We ran r2SCAN with spin–orbit coupling on C4H20MnN2O10S2 (space group P-1) and found that its magnetocrystalline anisotropy energy per unit volume is 0.0080 MJ/m³ and its magnetic anisotropy energy (MAE) is 0.016 meV per magnetic atom.
We ran r2SCAN with spin–orbit coupling on TiV5Mn4 (space group P4/mmm) and found that its magnetocrystalline anisotropy energy per unit volume is -0.21 MJ/m³, its magnetic anisotropy energy (MAE) is -0.020 meV per magnetic atom and its magnetization due to electron spin is 0.09 T.
When Pd14AgZn (space group Amm2) is calculated with r2SCAN with spin–orbit coupling, the magnetocrystalline anisotropy energy per unit volume is 0.15 MJ/m³, the magnetic anisotropy energy (MAE) is 0.016 meV per magnetic atom and the magnetization due to electron spin is 0.21 T.
We ran r2SCAN with spin–orbit coupling on CrRh3Pt12 (space group P4/mmm) and found that its magnetocrystalline anisotropy energy per unit volume is -2.03 MJ/m³ and its magnetic anisotropy energy (MAE) is -3.0 meV per magnetic atom.
When FeCo7 (space group Fmmm) is calculated with r2SCAN with spin–orbit coupling, the magnetocrystalline anisotropy energy per unit volume is 0.13 MJ/m³, the magnetic anisotropy energy (MAE) is 0.0088 meV per magnetic atom, the anisotropy field is 0.16 T, the hardness parameter κ is 0.20, the upper limit of the energy product is 237 kJ/m³ and the magnetization due to electron spin is 2.05 T.
As measured, FePd (L1_0, P4/mmm) has a magnetic anisotropy constant of 1.8 MJ/m³ (298 K) and a saturation magnetisation of 1.382 T (298 K). We ran r2SCAN with spin–orbit coupling on iron palladium (FePd) (space group Pmma) and found that its magnetocrystalline anisotropy energy per unit volume is 0.74 MJ/m³, its magnetic anisotropy energy (MAE) is 0.13 meV per magnetic atom, its anisotropy field is 1.2 T, its hardness parameter κ is 0.64, its upper limit of the energy product is 448 kJ/m³ and its magnetization due to electron spin is 1.50 T.
When Mn2Sn3O8 (space group C2/m) is calculated with r2SCAN with spin–orbit coupling, the magnetocrystalline anisotropy energy per unit volume is 0.089 MJ/m³ and the magnetic anisotropy energy (MAE) is 0.047 meV per magnetic atom.
We ran r2SCAN with spin–orbit coupling on V6AuAl5 (space group Immm) and found that its magnetocrystalline anisotropy energy per unit volume is 0.39 MJ/m³ and its magnetic anisotropy energy (MAE) is 0.071 meV per magnetic atom.
When ZrCoIrIn (space group F-43m) is calculated with r2SCAN with spin–orbit coupling, the magnetocrystalline anisotropy energy per unit volume is -2.35 MJ/m³ and the magnetic anisotropy energy (MAE) is -0.97 meV per magnetic atom.
When MgMnGeO4 (space group Imma) is calculated with r2SCAN with spin–orbit coupling, the magnetocrystalline anisotropy energy per unit volume is 0.073 MJ/m³ and the magnetic anisotropy energy (MAE) is 0.035 meV per magnetic atom.
When CsMnF4 (space group P4/n) is calculated with r2SCAN with spin–orbit coupling, the magnetocrystalline anisotropy energy per unit volume is -0.67 MJ/m³, the magnetic anisotropy energy (MAE) is -0.42 meV per magnetic atom and the magnetization due to electron spin is 0.46 T.
We ran r2SCAN with spin–orbit coupling on Ni6Rh5Pt (space group Immm) and found that its magnetocrystalline anisotropy energy per unit volume is 3.11 MJ/m³, its magnetic anisotropy energy (MAE) is 0.27 meV per magnetic atom, its anisotropy field is 9.6 T, its hardness parameter κ is 2.42, its upper limit of the energy product is 132 kJ/m³ and its magnetization due to electron spin is 0.82 T.
We ran r2SCAN with spin–orbit coupling on NiPt6Ge (space group Fmmm) and found that its magnetocrystalline anisotropy energy per unit volume is 2.60 MJ/m³, its magnetic anisotropy energy (MAE) is 1.9 meV per magnetic atom and its magnetization due to electron spin is 0.15 T.
When CrSnSbO6 (space group P-31c) is calculated with r2SCAN with spin–orbit coupling, the magnetocrystalline anisotropy energy per unit volume is 0.057 MJ/m³ and the magnetic anisotropy energy (MAE) is 0.035 meV per magnetic atom.
We ran r2SCAN with spin–orbit coupling on FePt5Ga2 (space group Cmmm) and found that its magnetocrystalline anisotropy energy per unit volume is 0.81 MJ/m³.
When V3FeRu (space group C2/m) is calculated with r2SCAN with spin–orbit coupling, the magnetocrystalline anisotropy energy per unit volume is 0.13 MJ/m³, the magnetic anisotropy energy (MAE) is 0.018 meV per magnetic atom, the anisotropy field is 1.0 T, the hardness parameter κ is 1.27, the upper limit of the energy product is 20 kJ/m³ and the magnetization due to electron spin is 0.32 T.
When TaMn2 (space group P63/mmc) is calculated with r2SCAN with spin–orbit coupling, the magnetocrystalline anisotropy energy per unit volume is 6.37 MJ/m³ and the magnetic anisotropy energy (MAE) is 0.85 meV per magnetic atom.
We ran r2SCAN with spin–orbit coupling on strontium yttrium ruthenate (Sr2YRuO6) (space group Fm-3m) and found that its magnetocrystalline anisotropy energy per unit volume is 0.17 MJ/m³ and its magnetic anisotropy energy (MAE) is 0.15 meV per magnetic atom.
We ran r2SCAN with spin–orbit coupling on Hf3Co8Zn (space group R3m) and found that its magnetocrystalline anisotropy energy per unit volume is 0.77 MJ/m³, its magnetic anisotropy energy (MAE) is 0.095 meV per magnetic atom, its anisotropy field is 2.8 T, its hardness parameter κ is 1.42, its upper limit of the energy product is 96 kJ/m³ and its magnetization due to electron spin is 0.69 T.
When Sr3Mn2O6 (space group I4/mmm) is calculated with r2SCAN with spin–orbit coupling, the magnetocrystalline anisotropy energy per unit volume is 1.20 MJ/m³ and the magnetic anisotropy energy (MAE) is 0.56 meV per magnetic atom.
When Nb3Mn2Al3 (space group Immm) is calculated with r2SCAN with spin–orbit coupling, the magnetocrystalline anisotropy energy per unit volume is 0.66 MJ/m³ and the magnetic anisotropy energy (MAE) is 0.26 meV per magnetic atom.
We ran r2SCAN with spin–orbit coupling on CrPt2Sn4 (space group R-3m) and found that its magnetocrystalline anisotropy energy per unit volume is -1.53 MJ/m³, its magnetic anisotropy energy (MAE) is -1.4 meV per magnetic atom and its magnetization due to electron spin is 0.28 T.
We ran r2SCAN with spin–orbit coupling on ZnFeO3 (space group P-1) and found that its magnetocrystalline anisotropy energy per unit volume is 3.17 MJ/m³ and its magnetic anisotropy energy (MAE) is 1.0 meV per magnetic atom.
We ran r2SCAN with spin–orbit coupling on Ti2CoNiPt2Al2 (space group P-4m2) and found that its magnetocrystalline anisotropy energy per unit volume is 0.10 MJ/m³ and its magnetic anisotropy energy (MAE) is 0.072 meV per magnetic atom.